Computed values

manganese mercury oxide MnHg₈O (C2/m)
functional: DFT-PBEsol
unit-cell volume: 848.8 Å³
number of formula units Z: 4

MnFe4 (I4/mmm)
functional: DFT-PBE
remark: doubtful
unit-cell volume: 113.2 Å³
number of formula units Z: 2
volume per atom: 11.32 Å³

Ba₃GeN (Pm3̄m)
functional: DFT-PBEsol
unit-cell volume (5 atoms): 154.9 Å³

BiS (C2/m)
functional: r²SCAN+rVV10
unit-cell volume: 218.9 Å³
number of formula units Z: 4

double perovskite LiLa₂RuO₆
functional: DFT-r2SCAN
unit-cell volume (20 atoms): 245.3 Å³

Ir₄Ni₂Pd₂Ge₃Si₅ (Pm)
functional: DFT-r2SCAN
unit-cell volume: 229.5 Å³
number of formula units Z: 1

rhodium telluride Rh₃Te₈ (R3̄)
functional: PET-OMat-S (machine-learned potential)
unit-cell volume (hexagonal axes): 830.4 Å³
number of formula units Z: 3

ordered NiSn₀.₂Si₀.₈ (Cmc2₁)
functional: DFT-r2SCAN
unit-cell volume: 521.2 Å³
number of atoms in the cell: 40